According to r2SCAN, LaZnAl (Ima2) has a real permittivity ε′ at 633 nm of -0.41 and an imaginary relative permittivity (2nk) at 633 nm of 25.
According to r2SCAN, Zr2Cu2Al (#65) has a real permittivity ε′ at 633 nm of -2.6 and an imaginary relative permittivity (2nk) at 633 nm of 18.